Sr2Pd4Sb3P (P-4m2)
functional: HSE06
theoretical Eg: 0.00 eV

Cu2SiSe4 (I-42m), +0.8% isotropic strain within the (110) plane
functional: HSE06
theoretical Eg: 0.00 eV

rhombohedral graphite (C), -3.6% isotropic strain within the (0001) plane
functional: vdW-DF3-opt2
theoretical Eg: 0.00 eV
experimental value: unstrained C (diamond, Fd-3m): band gap 5.5 eV (300 K)

Hf4CN3 (R-3m)
functional: PBEsol
theoretical Eg: 0.00 eV